Task: estimate the r²SCAN+rVV10 result for the (001) surface of Sr2NbN3 (space group C2/c).
Answer: surface energy 1.1 J/m2

Task: estimate the r2SCAN meta-GGA result for the (121) surface plane of SrMoO3 (strontium molybdate(IV)) (space group Imma, no. 74).
Answer: surface energy 1.4 J/m2

Q: What does DFT-LDA give for the (111) surface of LaPt4Hg (space group F-43m)?
A: The surface energy is 1.8 J/m2.

Q: What does r2SCAN meta-GGA give for the (10-11) surface of SrPd6Ga4 (space group P-6m2)?
A: The surface energy is 1.2 J/m2.

Q: What does r²SCAN+U+rVV10 give for a brannerite-type magnesium metavanadate(20-1) slab?
A: The surface energy is 1.1 J/m2.

Task: estimate the DFT (PBEsol) result for a MnFe2Ni(11-20) slab (space group P3m1, no. 156) (t_film = 6.1 Å) (remark: doubtful: the cells may differ in a second way, such as a distortion that only some of them made, so their differences needn't come from the stated change).
Answer: surface energy 3.1 J/m2

Q: What does r²SCAN+rVV10 give for the (110) surface of CaAuBi (space group F-43m) (ending in CaAuBi over CaAuBi)?
A: The surface energy is 0.9 J/m2.

Q: What does r2SCAN meta-GGA give for an Ir4Rh(10-11) slab (space group R-3m, no. 166) (t_film = 4.7 Å)?
A: The surface energy is 2.9 J/m2.